Computed values

Q: What does r2SCAN give for Ir2Ga2Ge (space group P-3m1)?
A: The cell volume (5 atoms) is 79.67 Å³.

Task: estimate the rVV10 result for Zr2PSe2 (space group No. 12).
Answer: cell volume (10 atoms) 228.6 Å³

Q: What does r2SCAN give for Hg2MgZn3S6 (space group No. 8)?
A: The cell volume (24 atoms) is 530.6 Å³ and the volume per atom is 22.11 Å³.

Q: What does r2SCAN give for L12 ScPt3 (space group Pm-3m)?
A: The cell volume (4 atoms) is 62.90 Å³.